- Al3P2As [Pmm2]: PET-MAD-S 1.6 (machine-learned potential) cell volume 255.5 Å³, number of formula units Z 2
- tetragonal Ru3Ta2La [P4/mmm, tetragonal]: DFT-r2SCAN conventional cell volume 107.5 Å³, number of atoms in the cell 6
- ZrTa2NbSi2 [Cm]: r2SCAN+SOC unit cell volume (Z = 2) 201.5 Å³
- tetragonal In2TeSe2 [I41md, tetragonal]: r2SCAN+rVV10 unit cell volume 678.0 Å³, number of formula units Z 4